Simulation summary

tetragonal STeZn2 (112) surface (P-4m2, No. 115); band alignment in G0W0 (on r2SCAN's bands); surface ionisation energy by G0W0 at the most stable face: 6.35 eV; surface electron affinity by G0W0: 4.07 eV
monoclinic AlAs3O6 (010) surface (Cc, No. 9); band alignment in G0W0 (on r2SCAN's bands); surface ionisation energy by G0W0 at the most stable face: 8.41 eV; surface electron affinity by G0W0: 2.23 eV
δ-strontium metasilicate (001) surface; band alignment in G0W0 (on r2SCAN's bands); surface ionisation energy by G0W0 at the most stable face: 7.88 eV; surface electron affinity by G0W0: 0.26 eV
cubic pyrochlore yttrium pyrogermanate (211) surface; band alignment in G0W0 (on r2SCAN's bands); surface ionisation energy by G0W0 at the most stable face: 8.24 eV; surface electron affinity by G0W0: 2.30 eV
monoclinic Cd2MgTe3 (010) surface (Cc, No. 9); band alignment in G0W0 (on r2SCAN's bands); surface ionisation energy by G0W0 at the most stable face: 6.64 eV; surface electron affinity by G0W0: 4.11 eV